First-principles data

Calculations on BiSrLi (P4/nmm, no. 129) with SOGGA yield a unit cell volume of 169.6 Å³, a number of formula units Z of 2 and a volume per atom of 28.27 Å³.